compound; space group; system; method; electron work function [eV]
Cr2ZrTaO8; Cmmm; (010) surface, ending in 2 O over Cr2ZrTaO4; r²SCAN; 6.5
monoclinic WIr₃Co₂; No. 12; (110) face, d_slab = 5.1 Å; HSE06; 4.6
rhombohedral CuSiAsTe; No. 160; (112̄0) face; RPBE; 4.6
Gd6FeBi2; P-62m; (0001) surface, ending in Gd3Bi2 over Gd3Fe; r²SCAN+rVV10; 3.6
trigonal Ca₂PtZn₆; No. 164; (101̄0) face, top layer CaZn, then 2 Zn; r²SCAN; 2.9
hexagonal MgCu₂; No. 194; (213̄0) face; r²SCAN; 3.9
tetragonal DyNi₂Ge₂; No. 139; (101) face, top layer Dy, then Ni; r²SCAN; 2.6
AlTi₄N₃ MAX phase; -; (101̄2) face; PBEsol; 3.4